Computed values

We ran PBE+U on PtMnBiO5 (P-1, no. 2) and found that its volume of the unit cell (Z = 2) is 226.7 Å³.
We ran PBEsol+D3(BJ) on InAs (P63/mmc) and found that its volume of the unit cell (Z = 2) is 88.24 Å³.
We ran r2SCAN on LaIrAl (Pnma) and found that its unit-cell volume is 252.2 Å³, its number of formula units Z is 4 and its volume per atom is 21.02 Å³.
We ran PBEsol+U on AlCuO2 (P4mm, no. 99) (remark: doubtful) and found that its unit cell volume (Z = 1) is 41.13 Å³ and its volume per atom is 10.28 Å³.
We ran r²SCAN+U on NiCm2SnO6 (P21/c) and found that its unit cell volume (20 atoms) is 250.4 Å³.
We ran r2SCAN on W2VTiN4 (Pmm2, no. 25) and found that its cell volume V is 77.15 Å³ and its number of formula units Z is 1.
When Hf2Ba2Si3O12 (P212121, no. 19) is calculated with r2SCAN, the unit cell volume is 1067 Å³, the number of formula units Z is 4 and the volume per atom is 14.04 Å³.
We ran PBEsol on Ta4CN2 (I-4m2, no. 119) and found that its volume of the unit cell (14 atoms) is 165.4 Å³.